First-principles data

Within r²SCAN, CaIrSb2 (P4/nmm) is found to have an incompressibility of 65 GPa.

Within r2SCAN + spin-orbit coupling, CsZnBr3 (C2/m) is found to have a spin-orbit-induced spin splitting in the valence band of 0.00 meV, a linear-in-k valence-band spin-splitting parameter of 0.00 eV Å, a SOC-induced conduction-band spin splitting of 0.00 meV and a conduction band spin splitting parameter αc of 0.00 eV Å.